First-principles data

At the PBE level, AlGaMgSe4 (R3m) shows a unit cell volume (hexagonal axes) of 518.3 Å³ and a number of atoms in the cell of 21. According to PET-MAD-S 1.6 (machine-learned potential), MoN2 (P-6m2) has a unit-cell volume of 27.89 Å³ and a number of atoms in the cell of 3. At the LDA level, CrWO6 (No. 99) shows a unit cell volume of 101.7 Å³ and a number of atoms in the cell of 8. According to PET-OMat-S (machine-learned potential), PtIrNiCr (No. 47) has a unit cell volume of 53.56 Å³ and a number of atoms in the cell of 4. At the MACE-MPA-0 (machine-learned potential) level, HInO2 (Pmn21) shows a cell volume (Z = 2) of 83.57 Å³ and a volume per atom of 10.45 Å³. According to r2SCAN, BaIr2P2 (I4/mmm) has a unit-cell volume of 201.0 Å³ and a number of atoms in the cell of 10. According to r2SCAN, IrLaH6 (No. 166) has a cell volume V (hexagonal axes) of 232.6 Å³, a number of atoms in the cell of 24 and a volume per atom of 9.690 Å³. At the r2SCAN level, Al2IrO5 (C2/c) shows a cell volume V (Z = 20) of 1482 Å³. According to PBEsol, NaCl-type yttrium monoantimonide has a conventional cell volume (8 atoms) of 228.6 Å³. According to r2SCAN+rVV10, Mn2Cr3 (No. 139) has a unit cell volume of 136.8 Å³, a number of atoms in the cell of 10 and a volume per atom of 13.68 Å³. According to PBEsol, Ta2NbV3N6 (P31m) has a volume of the conventional unit cell of 139.0 Å³ and a number of atoms in the cell of 12. According to r2SCAN, BaPbAl4O14B4 (No. 2) has a unit cell volume of 611.5 Å³ and a number of atoms in the cell of 48. At the PBEsol level, ordered MgHf0.5Zr0.5Au2 (No. 123) shows a volume of the unit cell (8 atoms) of 145.8 Å³. According to LDA, Hg3S2Se (No. 71) has a cell volume V (12 atoms) of 248.5 Å³ and a volume per atom of 20.71 Å³. At the PBEsol level, BaHfS3 (barium hafnium sulfide) (No. 12) shows a volume of the unit cell of 489.1 Å³ and a number of atoms in the cell of 20. At the MACE-MPA-0 (machine-learned potential) level, MoCo2 (Fd-3m) shows a cell volume of 288.8 Å³ and a number of atoms in the cell of 24.